| Crystal | Symmetry | Theory | Result |
|---|---|---|---|
| wurtzite AlSb | P6₃mc | SevenNet-l3i5 (machine-learned potential) | unit cell volume 121.1 Å³; number of formula units Z 2 |
| trigonal As₂O₃ | P31c | PET-OMat-S+D3(BJ) (machine-learned potential) | volume of the unit cell 293.7 Å³; number of formula units Z 4 |
| Au2CuSn3 | P-3m1 | DFT (PBEsol) | unit cell volume (Z = 2) 253.0 Å³ |
| tetragonal SrHfN₂ | P4/nmm | r2SCAN+rVV10 | unit cell volume (Z = 2) 132.3 Å³ |
| BaAl2Ga2 | I4/mmm | TM | volume of the conventional unit cell 216.6 Å³; number of atoms in the cell 10; volume per atom 21.66 Å³ |
| monoclinic AgCoF₅ | C2/c | r2SCAN+rVV10 | unit cell volume 369.9 Å³; number of atoms in the cell 28; volume per atom 13.21 Å³ |
| tetragonal La₂NiZrO₆ | P4/mmm | DFT (PBEsol) | volume of the unit cell (10 atoms) 127.1 Å³ |
| orthorhombic LaPdGaAl₂ | Imm2 | r2SCAN meta-GGA | conventional cell volume 202.8 Å³; number of atoms in the cell 10 |
| Se | Cmcm | DFT-LDA | unit cell volume 212.6 Å³; number of atoms in the cell 8 |
| orthorhombic Ba₃BN₂I₃ | Pmm2 | r2SCAN meta-GGA | conventional cell volume 369.1 Å³; number of atoms in the cell 9 |
| tetragonal LaInPb | I4₁md | PET-OMat-S (machine-learned potential) | unit-cell volume 388.9 Å³; number of atoms in the cell 12 |
| cubic CsKO | F4̄3m | MACE-MPA-0 (machine-learned potential) | unit cell volume (Z = 4) 326.5 Å³ |
| alpha-KHF₂ | - | LAK | unit-cell volume (Z = 4) 204.5 Å³ |
| orthorhombic HfMoC | Pnma | DFT (PBE) | unit-cell volume 172.0 Å³; number of formula units Z 4 |
| trigonal Zn₂STe | P3m1 | r2SCAN meta-GGA | unit cell volume 191.5 Å³; number of formula units Z 2 |
| BaCdTi2O6 | R-3 | r2SCAN meta-GGA | cell volume (hexagonal axes, 60 atoms) 781.8 Å³ |
| trigonal NbGaSi | P3₂12 | r2SCAN meta-GGA | volume of the conventional unit cell 140.4 Å³; number of atoms in the cell 9 |
| Ba2LaNbO6 | R-3 | r2SCAN meta-GGA | volume of the unit cell (hexagonal axes) 485.9 Å³; number of formula units Z 3 |
| Sc5Mg4 | I4/mmm | r2SCAN meta-GGA | unit-cell volume 430.6 Å³; number of formula units Z 2 |
| monoclinic Al₂TaNbO₈ | P2 | DFT (PBE) | volume of the unit cell 123.3 Å³; number of formula units Z 1 |
| cubic Zn₄STe₃ | P4̄3m | r2SCAN+D3(BJ) | unit cell volume 203.6 Å³; number of formula units Z 1 |
| tetragonal CaIrSi | P4/nmm | DFT (PBE) | volume of the conventional unit cell 119.5 Å³; number of atoms in the cell 6 |
| tetragonal Pt₅ZnSe | P4/mmm | HSEsol | cell volume (Z = 1) 107.7 Å³ |
| tetragonal Mg₃Ti₄Al | P4/mmm | DFT (PBEsol) | unit cell volume (8 atoms) 141.3 Å³ |
| tetragonal Au₂CuAl | I4̄m2 | PET-MAD-S 1.6 (machine-learned potential) | unit cell volume 121.9 Å³; number of formula units Z 2; volume per atom 15.23 Å³ |
| monoclinic Na₂MnHf₂Te₆ | C2/m | r2SCAN+rVV10 | volume of the unit cell (22 atoms) 658.7 Å³ |
| RbCu3S3 | Pm-3n | r2SCAN meta-GGA | volume of the unit cell (Z = 2) 270.5 Å³ |
| trigonal Nb₂C | P3̄m1 | HSE06 hybrid DFT | conventional cell volume 41.69 Å³; number of formula units Z 1 |
| tetragonal Hf₁₂Mo₄N₁₅ | P4/mmm | r2SCAN meta-GGA | cell volume V (31 atoms) 358.7 Å³; volume per atom 11.57 Å³ |
| monoclinic Na₂Cr₂Al₂O₇ | Cc | PBE+U | unit cell volume 718.6 Å³; number of formula units Z 4 |
| rhombohedral HfTi₄W₃ | R3̄m | r2SCAN meta-GGA | unit cell volume (hexagonal axes) 407.3 Å³; number of formula units Z 3 |
| rhombohedral B₂O₃ | R3̄ | optB86b-vdW | cell volume V (hexagonal axes, Z = 6) 314.7 Å³ |